Simulation summary

* amorphous Ta<sub>0.9</sub>Pb<sub>0.1</sub>O<sub>2.35</sub>: r²SCAN+rVV10 (remark: a learned potential made the glass) harmonic heat capacity at 100 K 0.128 kJ/(kg K), harmonic heat capacity at 150 K 0.183 kJ/(kg K), harmonic heat capacity at 200 K 0.226 kJ/(kg K), harmonic heat capacity at 250 K 0.258 kJ/(kg K), harmonic heat capacity at 300 K 0.282 kJ/(kg K), harmonic heat capacity at 400 K 0.314 kJ/(kg K)
* amorphous Si<sub>0.67</sub>Ba<sub>0.33</sub>O<sub>1.67</sub>: r²SCAN+rVV10 (remark: a learned potential made the glass) harmonic heat capacity at 100 K 0.220 kJ/(kg K), harmonic heat capacity at 150 K 0.310 kJ/(kg K), harmonic heat capacity at 200 K 0.381 kJ/(kg K), harmonic heat capacity at 250 K 0.438 kJ/(kg K), harmonic heat capacity at 300 K 0.486 kJ/(kg K), harmonic heat capacity at 400 K 0.557 kJ/(kg K)
* amorphous Ni<sub>0.45</sub>Cu<sub>0.14</sub>Si<sub>0.18</sub>P<sub>0.23</sub>: r2SCAN (remark: a learned potential made the glass) harmonic heat capacity at 100 K 0.258 kJ/(kg K), harmonic heat capacity at 150 K 0.357 kJ/(kg K), harmonic heat capacity at 200 K 0.414 kJ/(kg K), harmonic heat capacity at 250 K 0.448 kJ/(kg K), harmonic heat capacity at 300 K 0.469 kJ/(kg K), harmonic heat capacity at 400 K 0.492 kJ/(kg K)
* amorphous Si<sub>0.55</sub>Mg<sub>0.45</sub>O<sub>1.55</sub>: r²SCAN+rVV10 (remark: a learned potential made the glass) harmonic heat capacity at 500 K 1.02 kJ/(kg K), harmonic heat capacity at 600 K 1.07 kJ/(kg K)
* amorphous Sb<sub>0.53</sub>Te<sub>0.28</sub>S<sub>0.19</sub>: r²SCAN+rVV10 (remark: a learned potential made the glass) harmonic heat capacity at 500 K 0.231 kJ/(kg K), harmonic heat capacity at 600 K 0.232 kJ/(kg K)
* amorphous hafnium yttrium oxynitride (Y/(Hf+Y) = 0.3, N/(N+O) = 0.4): r²SCAN+rVV10 (remark: a learned potential made the glass) harmonic heat capacity at 500 K 0.326 kJ/(kg K), harmonic heat capacity at 600 K 0.336 kJ/(kg K)
* amorphous Si<sub>0.61</sub>Ca<sub>0.2</sub>La<sub>0.19</sub>O<sub>1.705</sub>: r²SCAN+rVV10 (remark: a learned potential made the glass) harmonic heat capacity at 100 K 0.238 kJ/(kg K), harmonic heat capacity at 150 K 0.354 kJ/(kg K), harmonic heat capacity at 200 K 0.444 kJ/(kg K), harmonic heat capacity at 250 K 0.516 kJ/(kg K), harmonic heat capacity at 300 K 0.574 kJ/(kg K), harmonic heat capacity at 400 K 0.658 kJ/(kg K)
* amorphous Ti<sub>0.53</sub>Cu<sub>0.15</sub>Si<sub>0.32</sub>: r2SCAN (remark: a learned potential made the glass) harmonic heat capacity at 100 K 0.266 kJ/(kg K), harmonic heat capacity at 150 K 0.379 kJ/(kg K), harmonic heat capacity at 200 K 0.444 kJ/(kg K), harmonic heat capacity at 250 K 0.482 kJ/(kg K), harmonic heat capacity at 300 K 0.505 kJ/(kg K), harmonic heat capacity at 400 K 0.531 kJ/(kg K)
* amorphous Ga<sub>0.23</sub>Sb<sub>0.07</sub>Te<sub>0.7</sub>: r²SCAN+rVV10 (remark: a learned potential made the glass) harmonic heat capacity at 100 K 0.175 kJ/(kg K), harmonic heat capacity at 150 K 0.196 kJ/(kg K), harmonic heat capacity at 200 K 0.205 kJ/(kg K), harmonic heat capacity at 250 K 0.210 kJ/(kg K), harmonic heat capacity at 300 K 0.213 kJ/(kg K), harmonic heat capacity at 400 K 0.215 kJ/(kg K)
* amorphous Si<sub>0.51</sub>B<sub>0.34</sub>Ge<sub>0.15</sub>O<sub>1.83</sub>: r²SCAN+rVV10 (remark: a learned potential made the glass; the cells have voids) harmonic heat capacity at 500 K 0.928 kJ/(kg K), harmonic heat capacity at 600 K 0.994 kJ/(kg K)
* amorphous Si<sub>0.5</sub>Al<sub>0.29</sub>Hf<sub>0.21</sub>O<sub>1.855</sub>: r²SCAN+rVV10 (remark: a learned potential made the glass) harmonic heat capacity at 100 K 0.184 kJ/(kg K), harmonic heat capacity at 150 K 0.290 kJ/(kg K), harmonic heat capacity at 200 K 0.379 kJ/(kg K), harmonic heat capacity at 250 K 0.453 kJ/(kg K), harmonic heat capacity at 300 K 0.512 kJ/(kg K), harmonic heat capacity at 400 K 0.599 kJ/(kg K)
* amorphous Ga<sub>0.23</sub>Ge<sub>0.21</sub>As<sub>0.23</sub>Se<sub>0.33</sub>: r²SCAN+rVV10 (remark: a learned potential made the glass) harmonic heat capacity at 500 K 0.328 kJ/(kg K), harmonic heat capacity at 600 K 0.330 kJ/(kg K)
* amorphous Si58B21Ca21 oxynitride with 29% N: r²SCAN+rVV10 (remark: a learned potential made the glass) harmonic heat capacity at 100 K 0.258 kJ/(kg K), harmonic heat capacity at 150 K 0.410 kJ/(kg K), harmonic heat capacity at 200 K 0.539 kJ/(kg K), harmonic heat capacity at 250 K 0.648 kJ/(kg K), harmonic heat capacity at 300 K 0.739 kJ/(kg K), harmonic heat capacity at 400 K 0.878 kJ/(kg K)
* amorphous Ge<sub>0.34</sub>Te<sub>0.3</sub>S<sub>0.36</sub>: r²SCAN+rVV10 (remark: a learned potential made the glass) harmonic heat capacity at 500 K 0.325 kJ/(kg K), harmonic heat capacity at 600 K 0.328 kJ/(kg K)
* amorphous As<sub>0.16</sub>P<sub>0.05</sub>Se<sub>0.79</sub>: r²SCAN+rVV10 (remark: a learned potential made the glass) harmonic heat capacity at 100 K 0.230 kJ/(kg K), harmonic heat capacity at 150 K 0.271 kJ/(kg K), harmonic heat capacity at 200 K 0.292 kJ/(kg K), harmonic heat capacity at 250 K 0.304 kJ/(kg K), harmonic heat capacity at 300 K 0.311 kJ/(kg K), harmonic heat capacity at 400 K 0.318 kJ/(kg K)
* amorphous Hf57Al23Mg20 oxide: r²SCAN+rVV10 (remark: a learned potential made the glass) harmonic heat capacity at 100 K 0.133 kJ/(kg K), harmonic heat capacity at 150 K 0.207 kJ/(kg K), harmonic heat capacity at 200 K 0.268 kJ/(kg K), harmonic heat capacity at 250 K 0.314 kJ/(kg K), harmonic heat capacity at 300 K 0.349 kJ/(kg K), harmonic heat capacity at 400 K 0.394 kJ/(kg K)